Computed values

We ran r2SCAN on RuHf6Sb2 (P-62m) and found that its formation energy is -0.55 eV per atom.
We ran PBEsol on Cu2TaTi (Pmmm) (remark: without LO-TO splitting) and found that its highest zone-center phonon is 270 cm⁻¹.